{"compound": "CaSn3S4", "space_group": "Cmmm, #65", "system": "Br incorporated on the S sublattice (BrS) (next to 2 Ca and 4 Sn), 1 in 16", "method": "r²SCAN", "lattice parameter b [angstrom]": 11.72, "c lattice constant [angstrom]": 4.089, "⟨d⟩ from the doped site to its 6 NNs [angstrom]": 3.156}